First-principles data

cobalt monogermanide (CoGe) in P-62m, As at infinite dilution; DFT-r2SCAN; arsenic heat of solution -0.09 eV; enthalpy of solution of As at saturation 0.44 eV; volume change per As solute atom 0.6 Å³; excess of the dissolution enthalpy at saturation over its element-referenced value 0.53 eV